[r2SCAN] orthorhombic Ag1 Al3 Pt1 Ru1 (Amm2, no. 38), constrained to the RuPtCuAl3 lattice: λ_ep = 0.491, electronic mean free path at T = 300 K = 4.963 nm
[r2SCAN] orthorhombic Ga4 Pt2 Sc1 Sr1 (Amm2, no. 38): λ_ep = 0.631, electronic mean free path at T = 300 K = 4.030 nm